At the r²SCAN level, BaRh₂B₂N (I4/mmm, No. 139) shows a position of the reflectivity dip of 650 nm and a dip reflectance of 40 %.
At the r²SCAN level, BaNiRuAs2 (I-4m2) shows a position of the reflectivity dip of 520 nm and a dip reflectance of 35 %.
At the r²SCAN level, Rh2TaGa (I4/mmm) shows a position of the reflectivity dip of 700 nm and a dip reflectance of 49 %.
According to r²SCAN, BaPtSi (P213) has a position of the reflectivity dip of 650 nm and a dip reflectance of 42 %.